{"formula": "HI", "sg": "P-42_1c", "xc": "r2SCAN+rVV10", "density ρ [g/cm3]": 3.75, "E_coh [eV atom⁻¹]": 1.88, "observed": "HI (phase not stated): density = 3.58 g/cm³ (corrected to 0 K)"}
{"formula": "LiNi12B6", "sg": "R-3m", "xc": "r2SCAN meta-GGA", "density ρ [g/cm3]": 6.96, "E_coh [eV atom⁻¹]": 5.23, "density of states at the Fermi level [per eV per atom]": 0.48}